LDA run on LuNbO₄ (lutetium niobate) (I4₁/amd) finished: volume of the unit cell (Z = 4) = 320.6 Å³
EAM (force field) run on CoNi₂Fe₂ (R3m) finished: unit cell volume (hexagonal axes) = 168.0 Å³, number of atoms in the cell = 15, volume per atom = 11.20 Å³
SevenNet-l3i5 (machine-learned potential) run on LaBiGa₂O₆ (R3) finished: unit-cell volume (hexagonal axes, Z = 3) = 369.9 Å³
PBEsol run on AgIn₂LaBi₂ (P3̄m1) finished: unit cell volume = 160.5 Å³, number of atoms in the cell = 6, volume per atom = 26.74 Å³